DFT results

## ordered Hg0.5Zn0.5S0.5Se0.5 (space group R3m)
GLLB-SC results
hole conductivity effective mass (directional harmonic mean): 0.188 m0

## strontiofluorite (strontium difluoride), +1.5% biaxial (110) strain at constant perpendicular cell length
r2SCAN meta-GGA results
remark: doubtful
hole conductivity effective mass (directional harmonic mean): 2.299 m0

## wurtzite aluminium antimonide (space group P63mc)
TPSS results
hole conductivity effective mass (directional harmonic mean): 0.226 m0
expt.: AlSb (F-43m): hole mass = 0.4 m_e

## zinc-blende InP (space group F-43m), at 4 GPa
DFT (PBEsol) results
hole conductivity effective mass (directional harmonic mean): 0.146 m0
expt.: InP (F-43m) at ambient pressure: hole mass = 0.56 m_e (300 K)

## ScYN2 (space group P4/nmm)
LAK results
hole conductivity effective mass (directional harmonic mean): 0.385 m0